DFT results

Q: What does r²SCAN give for glassy Cu63N16Ti14Ni7 (remark: a learned potential made the glass; the alloy has partly unmixed; some cells are partly ordered)?
A: The Kubo-Greenwood resistivity at 300 K is 126 μΩ cm.